Calculated properties

Compound, Symmetry, System, Method, Remark, Result
MgSi, Cmcm, -, DFT (r2SCAN), -, plasma frequency 5.28 eV; rms electron group velocity at EF 8.43 ×10⁵ m/s; interconnect figure of merit ρλ 16.2 ×10⁻¹⁶ Ω m²; smallest intraband plasma frequency 3.72 eV; largest principal plasma frequency 6.53 eV; product of resistivity and electron mean free path along the most favourable axis 12.0 ×10⁻¹⁶ Ω m²
K3NaNi2Cl9, P-3m1, -, hybrid DFT (HSE06), -, computed band gap Eg 0.00 eV
Y2CuPdO6, P2_1/c, -, DFT (r2SCAN), -, volume magnetization μ0M 0.10 T
HgBe7Te8, P3m1, H_i, "r2SCAN+rVV10, against HSE06's band edges", -, "donor CTL below the CB minimum 1.49 eV; acceptor transition level relative to the valence band maximum 0.46 eV; deepest defect energy level (above the VBM or below the CBM, whichever is closer) 0.46 eV; formation energy of interstitial H⁺ with the Fermi level at the valence band maximum 1.58 eV"
MgSnBi2, I-42d, "(110) surface, 9.5 Å film", HSEsol, -, E_vac − E_CBM 4.12 eV
TlCu(CO3)(OH), P6_3/m, -, r2SCAN+U+rVV10, -, main component Vzz of the EFG tensor at H 4.43 ×10²¹ V/m²; η of the EFG at H 0.01; absolute value of eQV_zz/h at the hydrogen nucleus 0.306 MHz; highest H NQR frequency 0.230 MHz; main component Vzz of the EFG tensor at C 2.68 ×10²¹ V/m²; η of the EFG at C 0.32
CBr3F, Pnma, at 6 GPa, r2SCAN+D3(BJ), -, volume 20.0 Å^3/atom
Cs2BaCdBr6, P2_1/c, -, r2SCAN+rVV10, -, Br 4p PDOS per atom integrated over occupied states 5.7; DOS-weighted average of E − E_VBM over occupied Br 4p states -0.75 eV
Sr2Pd6BP, R-3m, -, DFT (r2SCAN), -, spectral position of the reflectivity minimum 450 nm; R_min at the reflectivity dip 38 %
Cd5TeSe4, P3m1, "Se vacancy, site 1a at 0 0 0.12, in the growth that favours it most", r2SCAN+rVV10 with HSE06 band edges, further charges may be stable, formation energy with the Fermi level at midgap 1.33 eV
Zn2VO4, Fd-3m, -, MACE-MPA-0 (machine-learned potential), -, Voigt–Reuss–Hill shear modulus 45.29 GPa; E_Hill 123.7 GPa; C11 193.0 GPa; C12 134.3 GPa; C44 60.57 GPa; Γ-point frequency of the computational cell's topmost phonon branch 693.4 cm-1
KHf2(AsO4)3, R-3c, -, DFT (r2SCAN), -, electron mass m* in the basal (ab) plane 0.53 mₑ; c-axis electron effective mass 0.62 mₑ
LaMoS3, R-3, -, DFT (r2SCAN), -, heat of formation -1.36 eV atom⁻¹
Sr2Rh4PtB4, Fmmm, -, DFT (r2SCAN), -, bulk elastic modulus 167 GPa
Mn2TiS4, Cm, -, DFT (r2SCAN), -, heat of formation -1.23 eV atom⁻¹
BeSnP2, P-4m2, "temperature: 300, grain: 20, mass of: Be, mass: 65.4", "Boltzmann equation in r2SCAN, with Be's mass set to 65.4", -, "wave-like tunneling fraction of the lattice thermal conductivity at 300 K from the Boltzmann transport equation in r2SCAN with the mass of one element altered 0.15 %; r2SCAN BTE 4ph share of heat-carrying phonon scattering at T = 300 K with mass substitution on one element 8.4 %; phonon mean free path at 50% cumulative lattice thermal conductivity at 300 K (BTE, r2SCAN, one element's mass changed) 238.1 nm; r2SCAN phonon thermal conductivity in the a direction at 300 K from Boltzmann transport theory with one element's mass artificially altered 43.26 W/(m·K); phonon thermal conductivity along the b axis at T = 300 K from r²SCAN Boltzmann transport calculations with the mass of one atomic species modified 43.26 W/(m·K); c-axis lattice thermal conductivity at 300 K from the Boltzmann transport equation in r2SCAN with the atomic mass of one element altered 34.23 W/(m·K)"